First-principles data

Crystal & Space group & Case & Functional & Result & lab value \\
\hline
SrMnO$_{2}$ & P4/mmm & - & r²SCAN+rVV10 & ρ$_{calc}$ 5.44 g/cc; formation energy with respect to competing phases 23 meV per atom; cohesive energy (E$_{coh}$) 5.30 eV/atom; density of states at the Fermi energy 0.17 per eV per atom & - \\
HgAuI$_{3}$ & P2$_{1}$ & spin polarization neglected & r²SCAN+rVV10 & average volume per atom 36.7 Å3/atom & - \\
BaGe2F & P4/nmm & wavelength: 633, thickness: 10 & PBEsol, for the best-conducting or the mean polarisation & ħω_p of the lowest plasmon (most conductive polarisation or polarisation average) 8.91 eV; photon energy for an interband contribution of 1 to the imaginary permittivity (light polarized along the best-conducting direction or polarization-averaged) 0.43 eV & - \\
O3-sodium cobalt oxide & - & at p = 2.5 GPa & DFT-PBEsol & calculated E$_{g}$ 0.86 eV & - \\
monoclinic MnSb$_{2}$S$_{4}$ & - & - & r²SCAN+rVV10 & ρ$_{calc}$ 4.31 g/cc; formation energy with respect to competing phases 2 meV per atom; cohesive energy (E$_{coh}$) 3.59 eV/atom & MnSb2S4 (Pnma): density 4.512 g/cm³ (single crystal, 295 K, X-ray density, single-crystal X-ray diffraction) \\
Zr$_{2}$Rh & Fddd & - & r²SCAN, from the Fermi surface & mean intraband plasma frequency 2.53 eV & - \\
Na$_{2}$Au$_{2}$Ge & Fdd2 & - & DFT-r2SCAN & net magnetic moment μ 0.00 Bohr magnetons per atom & - \\
Ba$_{3}$Ge$_{3}$H$_{2}$ & C2/m & - & r²SCAN+rVV10 & ρ$_{calc}$ 4.68 g/cc; formation energy with respect to competing phases 25 meV per atom; cohesive energy (E$_{coh}$) 3.59 eV/atom; density of states at the Fermi energy 0.12 per eV per atom & - \\